Simulation summary

1. rhombohedral ZnMgO2 [R-3m]: PBE+D3 unit-cell volume (hexagonal axes) 115.9 Å³, number of formula units Z 3
2. rhombohedral Cd5S3Se2 [R3m]: LDA unit cell volume (hexagonal axes) 761.6 Å³, number of atoms in the cell 30, volume per atom 25.39 Å³
3. K4IrO5 [I4]: r2SCAN unit cell volume 347.8 Å³, number of formula units Z 2
4. Au4InSn2Sb [I4/mmm]: r2SCAN cell volume V 368.3 Å³, number of formula units Z 2
5. tetragonal Pt2Ti2Mg [P4/mbm]: EAM (force field) (remark: doubtful: it relaxed to a cell whose proportions differ from the given one's by over 8%) unit cell volume (10 atoms) 178.0 Å³, volume per atom 17.80 Å³
6. RbGaS2 [C2/c]: PBE+D3 conventional cell volume (Z = 4) 471.3 Å³
7. monoclinic Pd5Si2 [C2/c]: MACE-MPA-0 (machine-learned potential) unit cell volume 418.9 Å³, number of atoms in the cell 28
8. orthorhombic CaCO3 [Ama2]: r2SCAN volume of the conventional unit cell (Z = 4) 246.2 Å³
9. monoclinic W4TaGe3Si7 [Cm]: PBEsol unit cell volume 420.3 Å³, number of atoms in the cell 30
10. orthorhombic V2O3 [Pbca]: r²SCAN+U conventional cell volume (40 atoms) 400.0 Å³
11. Mg2Si3O8 [C2/m]: r2SCAN cell volume 234.5 Å³, number of atoms in the cell 26
12. Cs2SnGeI6 [P4/m]: WC conventional cell volume 430.9 Å³, number of formula units Z 1
13. B3 BeTe: LDA cell volume 172.0 Å³, number of formula units Z 4
14. SnAgAuInBi [P3m1]: PET-MAD-S 1.6 (machine-learned potential) conventional cell volume 281.8 Å³, number of formula units Z 2
15. CuPt-ordered In2AsSb [R3m]: PBEsol unit cell volume (hexagonal axes) 377.0 Å³, number of atoms in the cell 12
16. Rb2Se2 [P-62m]: r2SCAN unit cell volume (Z = 3) 472.9 Å³
17. monoclinic Na [C2/m]: MACE-MPA-0 (machine-learned potential) volume of the conventional unit cell 219.0 Å³, number of atoms in the cell 6
18. beta-Si3N4: r2SCAN unit cell volume 145.6 Å³, number of formula units Z 2
19. cubic TaLaBa2O6 [Fm-3m]: PBE unit cell volume (Z = 4) 667.8 Å³
20. tetragonal Al2Cu2Sr3O5S2 [I4/mmm]: r2SCAN unit cell volume 381.9 Å³, number of formula units Z 2
21. tetragonal Y2ZnSiN4 [I-42m]: MS0 cell volume 226.1 Å³, number of formula units Z 2
22. anti-NiAs-type NbN: r2SCAN unit-cell volume (4 atoms) 42.64 Å³
23. monoclinic IrCaO3 [C2/m]: r2SCAN unit cell volume 747.6 Å³, number of atoms in the cell 60
24. In4Al3NAs6 [R3m]: GAM unit cell volume (hexagonal axes, 42 atoms) 1081 Å³
25. tetragonal Ti2SrC2 [I4/mmm]: HSE06 unit cell volume 166.9 Å³, number of formula units Z 2
26. orthorhombic Mo3TiB4 [Amm2]: r2SCAN volume of the unit cell (16 atoms) 164.2 Å³, volume per atom 10.26 Å³
27. sulvanite NbCu3Se4: HSE06 volume of the unit cell 189.2 Å³, number of atoms in the cell 8
28. rhombohedral GaInSe2 [R3m]: PET-MAD-S 1.6+D3(BJ) (machine-learned potential) cell volume (hexagonal axes) 320.9 Å³, number of formula units Z 3
29. monoclinic TiCaN2O8 [C2/m]: r2SCAN conventional cell volume 259.4 Å³, number of formula units Z 2
30. Y3Sc2InN6 [Pmm2]: MACE-MPA-0 (machine-learned potential) volume of the unit cell 160.9 Å³, number of formula units Z 1, volume per atom 13.41 Å³
31. orthorhombic V2Ti2CN3 [Cmmm]: PBEsol unit cell volume (Z = 2) 144.0 Å³, volume per atom 8.997 Å³
32. triclinic InAl3La4O12 [P-1]: PBEsol volume of the conventional unit cell 231.7 Å³, number of formula units Z 1, volume per atom 11.58 Å³